First-principles data

DFT (PBEsol) run on MgLa2CrO6 in R-3, -1.6% biaxial strain in the (0001) plane finished: optical reflectivity at a wavelength of 589 nm = 18.55 %, 589 nm refractive index = 2.503, imaginary refractive index (589 nm) = 0.148, 193 nm refractive index = 2.168, imaginary refractive index (193 nm) = 1.283
DFT-LDA run on stannite-type Cu2HgSnSe4 finished: optical reflectivity at a wavelength of 589 nm = 30.16 %, 589 nm refractive index = 2.845, imaginary refractive index (589 nm) = 1.228, 193 nm refractive index = 1.816, imaginary refractive index (193 nm) = 1.983
OFR2 run on BaAu2AlGa in #25, 1 + 1 superlattice (remark: doubtful) finished: optical reflectivity at a wavelength of 589 nm = 68.65 %, 589 nm refractive index = 2.000, imaginary refractive index (589 nm) = 4.064
DFT (PBEsol) run on Ag4CuAl5 in #123 finished: optical reflectivity at a wavelength of 589 nm = 77.67 %, 589 nm refractive index = 1.522, imaginary refractive index (589 nm) = 4.572, imaginary refractive index (193 nm) = 1.737
DFT (r2SCAN) run on Ca2IrO4 in #139 finished: optical reflectivity at a wavelength of 589 nm = 10.78 %, 589 nm refractive index = 1.958, imaginary refractive index (589 nm) = 0.167, 193 nm refractive index = 2.767, imaginary refractive index (193 nm) = 1.041
DFT (PBEsol) run on D019 Ni3In (remark: doubtful: two programs disagree under PBEsol) finished: optical reflectivity at a wavelength of 589 nm = 60.95 %, imaginary refractive index (589 nm) = 3.511
DFT-LDA run on AuGeSb in #216 finished: optical reflectivity at a wavelength of 589 nm = 64.40 %, 589 nm refractive index = 3.034, imaginary refractive index (589 nm) = 4.221, 193 nm refractive index = 0.814, imaginary refractive index (193 nm) = 2.255
TM run on Mg4ScAg5 in P4/mmm finished: optical reflectivity at a wavelength of 589 nm = 65.27 %, 589 nm refractive index = 1.891, imaginary refractive index (589 nm) = 3.663, 193 nm refractive index = 0.805, imaginary refractive index (193 nm) = 1.486